Calculated properties

Compound	Space group	Functional	Remark	Result
Ac2Mn2S5	C2/m	HSE06 hybrid DFT	-	calculated smallest valence-to-conduction band separation at the same k-point 2.25 eV; calculated E_g^SOC 2.02 eV
Au2CdGeSe3Te	Cm	HSE06 hybrid DFT	-	calculated smallest valence-to-conduction band separation at the same k-point 0.44 eV; calculated E_g^SOC 0.41 eV
As2TeSeS	P21/c	HSE06 hybrid DFT	-	calculated smallest valence-to-conduction band separation at the same k-point 1.73 eV; calculated E_g^SOC 1.55 eV
LiTlUTe3	Cmcm	HSE06 hybrid DFT	-	calculated smallest valence-to-conduction band separation at the same k-point 1.59 eV
diamminedichloronickel(II)	C2/m	HSE06 hybrid DFT	-	calculated smallest valence-to-conduction band separation at the same k-point 4.38 eV
Cu2HgSSiTe3	Cm	HSE06 hybrid DFT	-	calculated smallest valence-to-conduction band separation at the same k-point 0.91 eV; calculated E_g^SOC 0.68 eV; calculated direct band gap with SOC 0.80 eV
CuCoRhF6	Pc	HSE06 hybrid DFT	-	calculated smallest valence-to-conduction band separation at the same k-point 0.12 eV
FrTaBr6	C2/c	HSE06 hybrid DFT	-	calculated smallest valence-to-conduction band separation at the same k-point 3.02 eV; calculated E_g^SOC 2.72 eV; calculated direct band gap with SOC 2.77 eV
C6H6BIO2	P-1	HSE06 hybrid DFT	-	calculated smallest valence-to-conduction band separation at the same k-point 4.27 eV; calculated E_g^SOC 4.22 eV; calculated direct band gap with SOC 4.22 eV
Al4K2SnTe8	C2	HSE06 hybrid DFT	-	calculated smallest valence-to-conduction band separation at the same k-point 2.34 eV; calculated E_g^SOC 1.92 eV
Hf3Pt4Sb4	P-43m	r2SCAN meta-GGA	-	calculated smallest valence-to-conduction band separation at the same k-point 1.41 eV
GdRb2TbTe4	P-3m1	r²SCAN+rVV10	4f levels left out	calculated smallest valence-to-conduction band separation at the same k-point 1.62 eV
H4KN2Rb	Pm	r²SCAN+rVV10	-	calculated smallest valence-to-conduction band separation at the same k-point 2.59 eV
YNiPuO6	P-31c	r²SCAN+U	-	calculated smallest valence-to-conduction band separation at the same k-point 1.73 eV; calculated E_g^SOC 1.36 eV
MgMoO4Zn	Imma	r²SCAN+U	-	calculated smallest valence-to-conduction band separation at the same k-point 1.55 eV
Lu3Y5O12	P1	r2SCAN meta-GGA	-	calculated smallest valence-to-conduction band separation at the same k-point 4.44 eV